Simulation summary

With r2SCAN with HSE06 band edges, we obtain for the Va_Ca defect in Ca3B2N4 in Pnnm, No. 58 (2a site at (0, 0, 0)) (remark: further charges may be stable) a ZPL position for electron capture by a center of charge -1 of 2.85 eV, a Franck–Condon shift for electron capture at charge -1 of 0.69 eV, an average phonon energy ⟨ħω⟩ for electron trapping at a defect of charge -1 of 72 meV, a Huang–Rhys factor S (lower bound, electron capture, q = -1) of 9.6, a classical nonradiative multiphonon (NMP) barrier for electron capture in charge state -1 of 1.67 eV and a PL peak position for radiative electron capture by the -1 charge state of 2.15 eV.
Calculations on the Va_Bi defect in BiMg2O2(PO4) in Pnma, No. 62 with r2SCAN with HSE06 band edges yield a ZPL position for electron capture by a center of charge -2 of 1.94 eV, a Franck–Condon shift for electron capture at charge -2 of 1.03 eV, an average phonon energy ⟨ħω⟩ for electron trapping at a defect of charge -2 of 58 meV, a Huang–Rhys factor S (lower bound, electron capture, q = -2) of 17.7, a classical nonradiative multiphonon (NMP) barrier for electron capture in charge state -2 of 0.20 eV and a PL peak position for radiative electron capture by the -2 charge state of 0.92 eV.
Calculations on the Mg_Ga defect in ordered Ga1.5Al0.5O3 in P-1, No. 2 (Wyckoff position 2i (0.08, 0.32, 0.19)) with r2SCAN with HSE06 band edges (remark: further charges may be stable) yield a ZPL position for electron capture by a center of charge 0 of 3.30 eV, a Franck–Condon shift for electron capture at charge 0 of 1.17 eV, an average phonon energy ⟨ħω⟩ for electron trapping at a defect of charge 0 of 62 meV, a Huang–Rhys factor S (lower bound, electron capture, q = 0) of 18.8, a classical nonradiative multiphonon (NMP) barrier for electron capture in charge state 0 of 0.97 eV and a PL peak position for radiative electron capture by the 0 charge state of 2.13 eV.
Calculations on the F_O defect in Zn(NH3)CO3 in Pna2_1, No. 33 (4a site at (0.22, 0.97, 0.17)) with r2SCAN+rVV10 with HSE06 band edges yield a ZPL position for electron capture by a center of charge 0 of 3.09 eV, a Franck–Condon shift for electron capture at charge 0 of 2.15 eV, an average phonon energy ⟨ħω⟩ for electron trapping at a defect of charge 0 of 80 meV and a classical nonradiative multiphonon (NMP) barrier for electron capture in charge state 0 of 0.10 eV.
With r2SCAN+rVV10 with HSE06 band edges, we obtain for the Va_Br defect in C6H7BrO3 in P2_12_12_1, No. 19 a zero-phonon line for hole capture in charge state -1 of 3.95 eV, a lattice reorganization energy λ (h⁺ capture, initial q = -1) of 0.78 eV, an average vibrational quantum for hole capture by a center of charge -1 of 109 meV, a ΔEb (classical, nonradiative hole capture, q = -1) of 3.24 eV, an emission maximum assuming radiative hole capture by a center of charge -1 of 3.18 eV and an emission FWHM at room temperature for hole capture in charge state -1 of 0.70 eV.
With r2SCAN with HSE06 band edges, we obtain for the Mg_In defect in InTa(PO4)2(SO4) in Cc, No. 9 (remark: further charges may be stable) a ZPL position for electron capture by a center of charge 0 of 3.12 eV, a Franck–Condon shift for electron capture at charge 0 of 1.34 eV, an average phonon energy ⟨ħω⟩ for electron trapping at a defect of charge 0 of 92 meV, a Huang–Rhys factor S (lower bound, electron capture, q = 0) of 14.5, a classical nonradiative multiphonon (NMP) barrier for electron capture in charge state 0 of 0.59 eV and a PL peak position for radiative electron capture by the 0 charge state of 1.78 eV.
Calculations on N on S's site in Rb6InP3S14 in C2/c (site 8f at 0.13 0.39 0.24) with r2SCAN+rVV10 with HSE06 band edges yield a ZPL position for electron capture by a center of charge 0 of 1.53 eV, a Franck–Condon shift for electron capture at charge 0 of 0.88 eV, an average phonon energy ⟨ħω⟩ for electron trapping at a defect of charge 0 of 60 meV, a classical nonradiative multiphonon (NMP) barrier for electron capture in charge state 0 of 0.12 eV, a PL peak position for radiative electron capture by the 0 charge state of 0.65 eV and an emission linewidth at room temperature for electron capture by the 0 charge state of 0.60 eV.
Calculations on Cr on Cu's site in Cu3VTe3S in R3m with r2SCAN with HSE06 band edges yield a zero-phonon line for hole capture in charge state -1 of 0.85 eV, a lattice reorganization energy λ (h⁺ capture, initial q = -1) of 0.08 eV, an emission maximum assuming radiative hole capture by a center of charge -1 of 0.77 eV and an emission FWHM at room temperature for hole capture in charge state -1 of 0.15 eV.
Calculations on the Zr_i defect in perovskite CaZrS3 in Pnma, No. 62 with r2SCAN with HSE06 band edges (remark: further charges may be stable) yield a zero-phonon line for hole capture in charge state +3 of 1.45 eV, a lattice reorganization energy λ (h⁺ capture, initial q = +3) of 0.46 eV, an average vibrational quantum for hole capture by a center of charge +3 of 33 meV, a Huang–Rhys factor (lower bound) for hole capture in the +3 charge state of 13.9, a ΔEb (classical, nonradiative hole capture, q = +3) of 0.53 eV and an emission maximum assuming radiative hole capture by a center of charge +3 of 0.99 eV.
Calculations on the Nb_Ti defect in Zr5Ti7O24 in Pc, No. 7 (2a site at (0.35, 0.08, 0.75)) with r2SCAN with HSE06 band edges yield a zero-phonon line for hole capture in charge state 0 of 4.11 eV, a lattice reorganization energy λ (h⁺ capture, initial q = 0) of 0.58 eV, an average vibrational quantum for hole capture by a center of charge 0 of 85 meV, a Huang–Rhys factor (lower bound) for hole capture in the 0 charge state of 6.8, a ΔEb (classical, nonradiative hole capture, q = 0) of 5.32 eV and an emission maximum assuming radiative hole capture by a center of charge 0 of 3.52 eV.
With r2SCAN with HSE06 band edges, we obtain for the Cl_O defect in zircon-type ZrSiO4 a zero-phonon line for hole capture in charge state -1 of 4.70 eV, a lattice reorganization energy λ (h⁺ capture, initial q = -1) of 1.60 eV, an average vibrational quantum for hole capture by a center of charge -1 of 82 meV, a Huang–Rhys factor (lower bound) for hole capture in the -1 charge state of 19.6, a ΔEb (classical, nonradiative hole capture, q = -1) of 1.50 eV and an emission maximum assuming radiative hole capture by a center of charge -1 of 3.10 eV.
Calculations on the P_S defect in rhombohedral beta-CuSCN with r2SCAN with HSE06 band edges yield a ZPL position for electron capture by a center of charge 0 of 2.27 eV, a Franck–Condon shift for electron capture at charge 0 of 0.10 eV, a PL peak position for radiative electron capture by the 0 charge state of 2.17 eV and an emission linewidth at room temperature for electron capture by the 0 charge state of 0.17 eV.
Calculations on the Si_i defect in olivine-type Mg2SiS4 with r2SCAN with HSE06 band edges yield a ZPL position for electron capture by a center of charge +1 of 2.14 eV, a Franck–Condon shift for electron capture at charge +1 of 0.58 eV, an average phonon energy ⟨ħω⟩ for electron trapping at a defect of charge +1 of 41 meV, a Huang–Rhys factor S (lower bound, electron capture, q = +1) of 14.4, a classical nonradiative multiphonon (NMP) barrier for electron capture in charge state +1 of 1.05 eV and a PL peak position for radiative electron capture by the +1 charge state of 1.56 eV.
With r2SCAN with HSE06 band edges, we obtain for the B_Ge defect in LiCa7Ge3H3 in Pnma, No. 62 (crystallographic site 4c, frac. coords. [0.39, 0.25, 0.42]) a zero-phonon line for hole capture in charge state -1 of 0.72 eV, a lattice reorganization energy λ (h⁺ capture, initial q = -1) of 0.18 eV, an average vibrational quantum for hole capture by a center of charge -1 of 38 meV, a Huang–Rhys factor (lower bound) for hole capture in the -1 charge state of 4.8, a ΔEb (classical, nonradiative hole capture, q = -1) of 0.40 eV and an emission maximum assuming radiative hole capture by a center of charge -1 of 0.54 eV.
Calculations on N on Sb's site in DyPtSb in F-43m with r2SCAN with HSE06 band edges yield a ZPL position for electron capture by a center of charge 0 of 0.58 eV, a Franck–Condon shift for electron capture at charge 0 of 0.08 eV, a PL peak position for radiative electron capture by the 0 charge state of 0.50 eV and an emission linewidth at room temperature for electron capture by the 0 charge state of 0.15 eV.
Calculations on the S_F defect in Ba3HfF10 in Cmcm, No. 63 (8g site at (0.16, 0.6, 0.25)) with r2SCAN with HSE06 band edges (remark: further charges may be stable) yield a ZPL position for electron capture by a center of charge 0 of 4.52 eV, a Franck–Condon shift for electron capture at charge 0 of 1.37 eV, an average phonon energy ⟨ħω⟩ for electron trapping at a defect of charge 0 of 40 meV, a Huang–Rhys factor S (lower bound, electron capture, q = 0) of 34.4 and a PL peak position for radiative electron capture by the 0 charge state of 3.15 eV.
Calculations on the S_O defect in Si2ON2 in Cmc2_1, No. 36 with r2SCAN with HSE06 band edges yield a zero-phonon line for hole capture in charge state -2 of 5.49 eV, a lattice reorganization energy λ (h⁺ capture, initial q = -2) of 1.66 eV, an average vibrational quantum for hole capture by a center of charge -2 of 55 meV, a ΔEb (classical, nonradiative hole capture, q = -2) of 2.22 eV, an emission maximum assuming radiative hole capture by a center of charge -2 of 3.83 eV and an emission FWHM at room temperature for hole capture in charge state -2 of 0.80 eV.
Calculations on the Va_Ag defect in AgMgAsO4 in I-4, No. 82 with r2SCAN with HSE06 band edges (remark: further charges may be stable) yield a ZPL position for electron capture by a center of charge 0 of 1.77 eV, a Franck–Condon shift for electron capture at charge 0 of 1.25 eV, an average phonon energy ⟨ħω⟩ for electron trapping at a defect of charge 0 of 52 meV and a classical nonradiative multiphonon (NMP) barrier for electron capture in charge state 0 of 0.05 eV.
With r2SCAN+rVV10 with HSE06 band edges, we obtain for the Va_I defect in rhombohedral BiI3 (remark: further charges may be stable) a zero-phonon line for hole capture in charge state -1 of 1.57 eV, a lattice reorganization energy λ (h⁺ capture, initial q = -1) of 0.58 eV, an average vibrational quantum for hole capture by a center of charge -1 of 9 meV, a Huang–Rhys factor (lower bound) for hole capture in the -1 charge state of 66.5, a ΔEb (classical, nonradiative hole capture, q = -1) of 0.42 eV and an emission maximum assuming radiative hole capture by a center of charge -1 of 0.99 eV.
With r2SCAN with HSE06 band edges, we obtain for the Mn_Be defect in Be2PN3 in Cmc2_1, No. 36 a ZPL position for electron capture by a center of charge +1 of 4.01 eV, a Franck–Condon shift for electron capture at charge +1 of 0.85 eV, an average phonon energy ⟨ħω⟩ for electron trapping at a defect of charge +1 of 91 meV, a Huang–Rhys factor S (lower bound, electron capture, q = +1) of 9.4, a classical nonradiative multiphonon (NMP) barrier for electron capture in charge state +1 of 2.92 eV and a PL peak position for radiative electron capture by the +1 charge state of 3.16 eV.
Calculations on the W_i defect in Si-I with r2SCAN with HSE06 band edges yield a ZPL position for electron capture by a center of charge +1 of 0.69 eV, a Franck–Condon shift for electron capture at charge +1 of 0.09 eV, a PL peak position for radiative electron capture by the +1 charge state of 0.60 eV and an emission linewidth at room temperature for electron capture by the +1 charge state of 0.17 eV.
Calculations on the Va_In defect in In2Te2Se in Cc, No. 9 (4a site at (0, 0.09, 0)) with r2SCAN+rVV10 with HSE06 band edges yield a ZPL position for electron capture by a center of charge +1 of 1.08 eV, a Franck–Condon shift for electron capture at charge +1 of 0.55 eV, a PL peak position for radiative electron capture by the +1 charge state of 0.53 eV and an emission linewidth at room temperature for electron capture by the +1 charge state of 0.40 eV.
Calculations on the Va_O defect in C6H5K2NaO7 in P-1, No. 2 (Wyckoff position 2i (0.41, 0.09, 0.2)) with r2SCAN+rVV10 with HSE06 band edges (remark: further charges may be stable) yield a ZPL position for electron capture by a center of charge +1 of 5.68 eV, a Franck–Condon shift for electron capture at charge +1 of 3.54 eV, a PL peak position for radiative electron capture by the +1 charge state of 2.14 eV and an emission linewidth at room temperature for electron capture by the +1 charge state of 1.18 eV.
Calculations on the O_i defect in rhombohedral BaTiO3 in R3m, No. 160 with r2SCAN with HSE06 band edges (remark: further charges may be stable) yield a ZPL position for electron capture by a center of charge +1 of 3.01 eV, a Franck–Condon shift for electron capture at charge +1 of 0.89 eV, an average phonon energy ⟨ħω⟩ for electron trapping at a defect of charge +1 of 85 meV, a Huang–Rhys factor S (lower bound, electron capture, q = +1) of 10.5, a classical nonradiative multiphonon (NMP) barrier for electron capture in charge state +1 of 1.26 eV and a PL peak position for radiative electron capture by the +1 charge state of 2.12 eV.